First-principles data

We ran r2SCAN+rVV10 on a hcp Lu(0001)/tetragonal ZrO2(101) stack and found that its d_min (film–substrate) is 2.07 Å and its dipole-induced potential shift at the interface is -0.21 eV. When a hexagonal Mg(0001)/orthorhombic PdP2O6(210) stack is calculated with r2SCAN+rVV10, the d_min (film–substrate) is 1.97 Å and the dipole-induced potential shift at the interface is -3.73 eV.